DFT results

* Ta4SiC2 in Cmcm: DFT (r2SCAN) average interband ε$_2$ from 800 to 2500 nm 49.7, ⟨σ$_{abs}$⟩/V over the 700–1350 nm band for a small sphere in H₂O 4.2 μm² per μm³, ⟨σ$_{abs}$⟩/V over the 400–700 nm band for a small sphere in H₂O 13.3 μm² per μm³